Computed values

r²SCAN gives orthorhombic copper zirconate (Pnma) a maximum altermagnetic spin splitting of 0.13 eV, a mean altermagnetic band splitting of 0.022 eV and a stabilization energy of the best altermagnetic state over the best non-altermagnetic state of 2.3 meV per magnetic atom.
r²SCAN+U predicts that tetragonal copper mercury oxide CuHgO<sub>2</sub> (I4<sub>1</sub>/a) has a maximum altermagnetic spin splitting of 0.30 eV, a mean altermagnetic band splitting of 0.077 eV and a stabilization energy of the best altermagnetic state over the best non-altermagnetic state of 3.3 meV per magnetic atom.